Within revTPSS, 4H hexagonal Ag (under uniaxial strain of -1% in the [0001] direction) (remark: doubtful: the k-mesh, or the interpolation on it, may be too coarse) is found to have an E(ε) − E(0) of 0.904 meV atom⁻¹ and a tension-positive uniaxial stress of -1.822 GPa. Within r2SCAN, MnNiP6 in C2/m is found to have a m(Mn) of 1.20 Bohr magnetons and a m(Ni) of -0.16 Bohr magnetons. Electrons in SrCaTe2 in R-3m was studied in HSE06+SOC, where its maximum power factor divided by relaxation time at 300 K equals 10 ×10¹⁰ W/(m K² s), its maximum power factor divided by relaxation time at 600 K equals 28 ×10¹⁰ W/(m K² s) and its maximum power factor divided by relaxation time at 900 K equals 50 ×10¹⁰ W/(m K² s). Within MVS, SrYCuSeTe2 in Cmcm is found to have an average electron effective mass of 0.49 m_e. tetragonal TiAl3 in I4/mmm (T = 600 K) was studied in r2SCAN (remark: metallic, and in good metals electrons carry most of the heat; by r2SCAN, their part is 53 W/(m K) at 300 K; the lattice part leaves out scattering by electrons, so may be too high), where its lattice thermal conductivity κ_L in the a direction equals 16 W/mK, its lattice thermal conductivity along the b axis equals 16 W/mK and its κ_lat (c axis) equals 6.5 W/mK. monoclinic Na2MnSiO4 in Pc was studied in r2SCAN+U, where its Na RMS displacement per axis at 298 K equals 0.119 angstrom, its Mn RMS displacement per axis at 298 K equals 0.095 angstrom, its Si RMS displacement per axis at 298 K equals 0.080 angstrom and its O RMS displacement per axis at 298 K equals 0.107 angstrom. Within r2SCAN, rhombohedral Ga3Al2P4As in R3m (+1.5% isotropic strain within the (0001) plane) is found to have a harmonic mean of the directional hole effective masses of 0.260 m_e. monoclinic Cs2SrSn2Se4 in C2/m was studied in LDA, where its theoretical energy band gap equals 0.69 eV.